DFT results

Calculations on Li₆Cr₂O₇ (P2₁/c) with PBE+U yield a cell volume (30 atoms) of 266.7 Å³. With DFT (r2SCAN), we obtain for BaSrAg₂Ga₂ (P3̄m1) a cell volume of 165.7 Å³ and a number of formula units Z of 1.